DFT results

compound & space group & system & method & remark & result & expt. \\
\hline
CuNi3O4 & Cmmm, no. 65 & - & r²SCAN+U & - & effective electron mass in the c direction 1.4 m_e; electron effective mass along [010] 3.1 m_e; effective electron mass in the a direction 9.7 m_e & - \\
Br6MnNaTl2 & P-1, no. 2 & - & HSE06 & - & calculated E_g 1.00 eV & - \\
Pb5Se4Te & R-3m, no. 166 & - & GFN1-xTB (tight binding) & - & lowest optical phonon frequency at Γ (imaginary shown as negative) -53.78 cm^-1 & - \\
BaRh3As2 & C2/m & - & r2SCAN & - & imaginary dielectric function ε_2 (interband only) at 0.5 eV 65; imaginary dielectric function ε_2 (interband only) at 0.75 eV 47; imaginary dielectric function ε_2 (interband only) at 1 eV 32; imaginary dielectric function ε_2 (interband only) at 1.25 eV 26; imaginary dielectric function ε_2 (interband only) at 1.5 eV 23; imaginary dielectric function ε_2 (interband only) at 2 eV 16 & - \\
high-temperature barium metasilicate & - & p-type carriers & HSE06+SOC & The holes are so heavy that they may hop rather than move in bands, which the calculation assumes & peak τ-scaled power factor σS²/τ at 300 K 12 ×10¹⁰ W/(m K² s); peak τ-scaled power factor σS²/τ at 600 K 17 ×10¹⁰ W/(m K² s); peak τ-scaled power factor σS²/τ at 900 K 17 ×10¹⁰ W/(m K² s) & - \\
W-Ni metallic glass (29 at.% Ni, balance W) & - & - & r2SCAN & a learned potential made the glass; some cells are partly ordered & DC electrical resistivity at 300 K in the Kubo–Greenwood formalism 133 μΩ cm & - \\
B2Co5MnSc2 & P4/mbm, no. 127 & - & r2SCAN & - & magnitude of C_Q(Mn) 5.55 MHz; highest-frequency Mn NQR line 1.57 MHz; B-site V_zz 0.15 ×10²¹ V/m²; EFG asymmetry parameter η at the B site 0.60; magnitude of C_Q(B) 0.143 MHz; highest-frequency B NQR line 0.076 MHz & - \\
lithium nitride (Li3N) & Pm-3m, no. 221 & - & HSE06 & - & calculated E_g 1.67 eV & Li3N (P6/mmm): band gap = 2.2 eV (300 K) \\